Computed values

Ba3CoN2O (space group P4/mmm)
functional: GGA-PBEsol
unit cell volume: 143.7 Å³
number of formula units Z: 1
volume per atom: 20.52 Å³

HfIn2Zn (space group I-4m2)
functional: r2SCAN+SOC
cell volume V: 162.6 Å³
number of formula units Z: 2

tetragonal Sn$_4$Pb (space group I4/m)
functional: HSE
cell volume V: 279.8 Å³
number of atoms in the cell: 10

monoclinic BaN (space group C2/m)
functional: r2SCAN+rVV10
unit cell volume: 235.3 Å³
number of formula units Z: 4

orthorhombic WRuO$_4$ (space group Cmmm)
functional: PET-OMAD-S (machine-learned potential)
conventional cell volume (12 atoms): 129.1 Å³

corundum-type indium oxide
functional: r²SCAN
conventional cell volume (hexagonal axes): 382.6 Å³
number of formula units Z: 6

orthorhombic AgAl$_5$ (space group Pmmm)
functional: MACE-MPA-0 (machine-learned potential)
unit cell volume: 99.65 Å³
number of formula units Z: 1
volume per atom: 16.61 Å³

Ta2Ru3Ge2 (space group R3m)
functional: r²SCAN
unit cell volume (hexagonal axes): 332.0 Å³
number of formula units Z: 3
volume per atom: 15.81 Å³

monoclinic Ag$_2$Br$_4$Cl (space group C2/m)
functional: r2SCAN+rVV10
volume of the conventional unit cell (Z = 4): 772.0 Å³

trigonal Mg$_2$Zn$_2$Se$_3$Te (space group P3m1)
functional: PET-OMat-S (machine-learned potential)
conventional cell volume: 215.3 Å³
number of formula units Z: 1

CsCd4As3 (space group P4/mmm)
functional: r²SCAN
unit cell volume (Z = 1): 224.8 Å³
volume per atom: 28.10 Å³

FeB2O4 (space group P-1)
functional: r2SCAN+U
volume of the unit cell (14 atoms): 113.4 Å³

tetragonal Li$_3$MnOF$_3$ (space group P4/nmm)
functional: r2SCAN+U
cell volume (16 atoms): 146.1 Å³

trigonal cadmium chloride (space group P3m1)
functional: DFT-LDA
cell volume V (Z = 3): 210.1 Å³

orthorhombic InGaTe$_2$ (space group I222)
functional: DFT-LDA
unit cell volume: 436.2 Å³
number of formula units Z: 4

orthorhombic AlB$_5$N$_6$ (space group Amm2)
functional: GFN1-xTB (tight binding)
remark: doubtful: it relaxed to a cell whose proportions differ from the given one's by over 8%
unit cell volume: 262.7 Å³
number of atoms in the cell: 24

trigonal Hg$_3$STe$_2$ (space group P3m1)
functional: r²SCAN
cell volume: 194.1 Å³
number of atoms in the cell: 6

orthorhombic BiSbTe (space group Pnma)
functional: GGA-PBEsol
conventional cell volume: 375.1 Å³
number of formula units Z: 4

rhombohedral bismuth ferrite
functional: MACE-MPA-0 (machine-learned potential)
unit cell volume (hexagonal axes): 394.0 Å³
number of atoms in the cell: 30

orthorhombic KTiSSe (space group Pmm2)
functional: GGA-PBE
conventional cell volume: 122.9 Å³
number of atoms in the cell: 4

tetragonal Mg$_4$SnSi (space group P4/mmm)
functional: DFT-LDA
cell volume V: 137.4 Å³
number of formula units Z: 1

orthorhombic barium chloride
functional: GGA-PBE
unit cell volume: 374.8 Å³
number of atoms in the cell: 12

orthorhombic Sn$_3$SSe$_2$ (space group Immm)
functional: PET-MAD-S 1.6 (machine-learned potential)
conventional cell volume: 318.4 Å³
number of formula units Z: 2

orthorhombic BaCa$_2$As$_2$ (space group Cmc2$_1$)
functional: GGA-PBE
unit-cell volume (Z = 4): 632.5 Å³

orthorhombic BaCaZnSb$_2$ (space group Cmc2$_1$)
functional: PET-OMat-S (machine-learned potential)
unit cell volume: 643.1 Å³
number of atoms in the cell: 20
volume per atom: 32.16 Å³

monoclinic Zn$_3$Be$_2$O$_5$ (space group P2$_1$)
functional: r²SCAN
conventional cell volume: 190.2 Å³
number of formula units Z: 2

Ru3Pt5Al8 (space group Pm-3m)
functional: PET-OMat-S (machine-learned potential)
cell volume (Z = 1): 225.8 Å³

orthorhombic Hf$_2$ZrVN$_4$ (space group Pmm2)
functional: GGA-PBE
remark: doubtful
unit cell volume: 89.76 Å³
number of atoms in the cell: 8

Sc2YGaN4 (space group R3m)
functional: DFT-LDA
unit cell volume (hexagonal axes, 24 atoms): 270.2 Å³

cubic rubidium hexafluoroplatinate(IV) (space group Fm$\bar{3}$m)
functional: HSE
cell volume V: 668.2 Å³
number of formula units Z: 4

orthorhombic Y$_5$Ir$_2$In$_4$ (space group Pbam)
functional: r²SCAN
volume of the conventional unit cell (Z = 2): 531.3 Å³
volume per atom: 24.15 Å³

orthorhombic SrNi$_2$As$_2$ (space group Fmmm)
functional: GGA-PBE
conventional cell volume: 366.3 Å³
number of atoms in the cell: 20